{"formula": "Ti2TaCo6Pt3", "sg": "Pmm2", "xc": "PET-OMat-S (machine-learned potential)", "unit cell volume (Z = 1) [Å³]": 156.4}
{"formula": "BiScSe₃", "sg": "Pnma, no. 62", "xc": "PBE", "unit-cell volume [Å³]": 503.2, "number of atoms in the cell": 20}